Calculations on CsCl-type ThBi with r2SCAN yield a unit cell volume (2 atoms) of 61.82 Å³.
With r2SCAN, we obtain for CrHfCN (Imma) a unit cell volume of 173.0 Å³ and a number of atoms in the cell of 16.
Calculations on tetragonal CoZrAs2O6 (I-42d) with r2SCAN+U yield a unit cell volume of 1308 Å³ and a number of formula units Z of 8.
Calculations on orthorhombic Ge5MgSe4Te2 (Pmm2) with r2SCAN yield a unit cell volume of 292.1 Å³, a number of formula units Z of 1 and a volume per atom of 24.34 Å³.
Calculations on tetragonal LaYGa2O6 (I-42m) with PBEsol yield a unit cell volume (20 atoms) of 225.1 Å³.
Calculations on hexagonal La2CuGe3 (P-6m2) with r2SCAN yield a unit cell volume of 137.5 Å³ and a number of formula units Z of 1.
Calculations on trigonal BaCo2F6 (P-31m) with r2SCAN yield a unit cell volume of 140.7 Å³, a number of formula units Z of 1 and a volume per atom of 15.63 Å³.
Calculations on monoclinic RbNbP2O8 (C2/m) with PBEsol yield a unit cell volume of 383.5 Å³ and a number of atoms in the cell of 24.
With AM05, we obtain for bcc K a unit cell volume (2 atoms) of 148.0 Å³.
Calculations on YAu3Te3 (R-3) with r2SCAN+rVV10 yield a unit cell volume (hexagonal axes) of 1119 Å³ and a number of atoms in the cell of 42.
With LAK, we obtain for Rb2InScS4 (P-3m1) a unit cell volume of 202.9 Å³, a number of atoms in the cell of 8 and a volume per atom of 25.37 Å³.
Calculations on rhombohedral BaSrPtGa (R3m) with LDA (remark: doubtful: it relaxed to a cell whose proportions differ from the given one's by over 8%) yield a unit cell volume (hexagonal axes, 12 atoms) of 385.5 Å³.
Calculations on Be4SbO7 (F-43m) with r2SCAN yield a unit cell volume of 448.3 Å³ and a number of atoms in the cell of 48.
Calculations on HfTiSi2 (P21/m) with PBEsol yield a unit cell volume of 125.4 Å³ and a number of formula units Z of 2.
Calculations on rutile-type WO2 with PET-MAD-S 1.6 (machine-learned potential) yield a unit cell volume of 65.97 Å³ and a number of formula units Z of 2.
With r2SCAN, we obtain for Fe3Ni13 (P4/mmm) a unit cell volume (Z = 1) of 172.2 Å³ and a volume per atom of 10.76 Å³.